Q: What does DFT-PBEsol give for β-N4Sn3 (space group P63/m)?
A: The unit cell volume (14 atoms) is 232.1 Å³.

Q: What does DFT (r2SCAN) give for monoclinic Au4Mn (space group C2/m) (remark: not the ground state)?
A: The cell volume is 171.1 Å³ and the number of atoms in the cell is 10.